Simulation summary

At the r²SCAN level, half-Heusler BiNiTm shows an electrons per atom (filled shells, Bi 6p) of 3.7 and a band centre from the valence band top (filled shells, Bi 6p) of -3.48 eV.

According to HSE06+D3, orthorhombic Y2SeS2 (space group Immm, No. 71) has a net moment of 0.00 μB/atom.

At the r2SCAN+rVV10 level, P4/mmm NbRu(110) on I41/amd TiO2(101) (remark: this method failed a lab check: work of separation) shows a work of separation of 2.34 J/m².

At the r2SCAN+rVV10 with HSE06 band edges level, trigonal Si3N4 (10-10)/tetragonal SnO (001) shows a valence offset (film less substrate) of -1.77 eV and a conduction offset (film less substrate) of 4.13 eV.

According to r²SCAN, monoclinic Bi2P4O13 (space group C2/c, No. 15) has an elastic constant (C11) of 111 GPa, an elastic constant (C12) of 11.0 GPa, an elastic constant (C13) of 23.0 GPa, an elastic constant (C22) of 129 GPa, an elastic constant (C23) of 27.2 GPa and an elastic constant (C33) of 118 GPa.

According to r2SCAN+rVV10 with HSE06 band edges, interstitial Mg in MgTe (space group F-43m) (in the growth that favours it most) (remark: further charges may be stable) has a formation energy with Fermi level in mid gap of 0.81 eV.

At the r2SCAN+U level, orthorhombic CoLiNa4F8 (space group Cmmm, No. 65) shows a mean spins with what they induce (Co) of 4 μB.

At the PBEsol level, tetragonal PtS (platinum monosulfide) (space group P42/m, No. 84) (+0.75% shear strain between [100] and [001]) (remark: doubtful: the gap is so narrow that the bands may be inverted) shows a mean electron mass of 0.78 m_e.

At the r2SCAN+rVV10 level, glassy tin indium zinc zirconium oxide (Sn0.36In0.28Zn0.18Zr0.18O1.68) (remark: a learned potential made the glass) shows a density of 6.32 g/cm³.

According to r2SCAN's bands fitted to HSE06's (with spin-orbit coupling), BaNb8O14 (space group Pbam) has a band gap of the bands used, in HSE06 with spin-orbit coupling of 0.87 eV.

At the r2SCAN with HSE06 band edges level, substitutional Sb on the Sn site in tetragonal SnMgP2 (space group I-42d, No. 122) shows a zero phonon line (hole capture at charge 0) of 1.51 eV, a relaxation energy (hole capture at charge 0) of 0.25 eV, a mean phonon energy (hole capture at charge 0) of 34 meV, a lower bound on the Huang Rhys factor (hole capture at charge 0) of 7.5, a classical barrier to nonradiative capture (hole capture at charge 0) of 1.55 eV and an emission peak if radiative (hole capture at charge 0) of 1.25 eV.

At the r2SCAN shifted to the HSE06 gap level, trigonal VBaSbO6 (space group P-31c, No. 163) shows a refractive index at 589 nm (across c) of 2.19 and a refractive index at 589 nm (along c) of 2.08.

At the r²SCAN level, AgAu2Sn8 (space group C2/m) shows a reflectance (450 nm) of 78 %, a reflectance (550 nm) of 78 %, a reflectance (633 nm) of 78 % and a reflectance (650 nm) of 78 %.

According to HSE06, orthorhombic Zr12O13 (space group Amm2, No. 38) has a calculated band gap of 0.23 eV.

At the r²SCAN level, tetragonal TaCu2LaBa2O8 (space group P4/mmm, No. 123) shows a mean Bader basin volume (Ba) of 21.8 Å³, a mean Bader basin volume (La) of 17.1 Å³, a mean Bader basin volume (Cu) of 10.3 Å³, a mean Bader basin volume (Ta) of 8.7 Å³ and a mean Bader basin volume (O) of 12.5 Å³.

At the r²SCAN level, Ba8Cu8O19 (space group P1) shows a net moment of 0.06 μB/atom.